First-principles data

When the strontium cadmium antimonide SrCdSb2 [No. 129] is calculated with G0W0@r²SCAN, the inelastic mean free path of electrons at 5 eV by G0W0 is 2.0 nm, the lifetime of holes at 2 eV by G0W0 is 11.9 fs and the inelastic mean free path of holes at 2 eV by G0W0 is 6.8 nm.